{"formula": "CuAu-I ordered In₀.₅Ga₀.₅As", "sg": "P4̄m2, no. 115", "case": "Sn_In defect", "xc": "HSE", "transition level ε(0/+) measured from the VBM [eV]": 0.70, "transition level ε(0/+) measured down from the CBM [eV]": 0.00}
{"formula": "RbAsSe3", "sg": "P21", "xc": "HSE", "calculated min. direct gap [eV]": 1.95, "calculated energy gap including spin-orbit interaction [eV]": 1.84}